DFT results

VWO5 (Amm2), on the lattice of RuWO5 by DFT (PBEsol) => density of states within about 0.2 eV of the Fermi energy 0.417 states/eV per atom, spin polarisation in the vicinity of the Fermi level 81.38 %, maximum spin magnetic moment on a single atom 0.671 μB